r2SCAN meta-GGA predicts that Mg$_2$PbSb$_4$Si [I$\bar{4}$, #82] has a cell volume of 531.6 Å³, a number of formula units Z of 2 and a volume per atom of 33.23 Å³. r2SCAN meta-GGA gives Ni$_3$TiZn$_2$ [P4/mmm, #123] a cell volume (6 atoms) of 72.60 Å³ and a volume per atom of 12.10 Å³. DFT (PBEsol) predicts that aluminum (Al) has a volume of the conventional unit cell of 64.64 Å³ and a number of atoms in the cell of 4. r2SCAN meta-GGA predicts that F$_6$Mn$_2$Sn [P$\bar{3}$1m, #162] has a unit cell volume (9 atoms) of 134.7 Å³. DFT (PBEsol) predicts that PtRh$_6$Zn [Cmmm, #65] has a cell volume V of 218.3 Å³ and a number of formula units Z of 2. PET-OMat-S (machine-learned potential) predicts that CdMg$_2$Se$_3$ [P$\bar{3}$m1, #164] has a unit cell volume (Z = 1) of 131.4 Å³. PBE+D3(BJ) gives FH$_4$P [P6$_3$mc, #186] a volume of the conventional unit cell of 272.1 Å³, a number of atoms in the cell of 12 and a volume per atom of 22.67 Å³. DFT (PBE) predicts that Zn2AsBr [R-3m] has a cell volume (hexagonal axes) of 255.0 Å³ and a number of atoms in the cell of 12.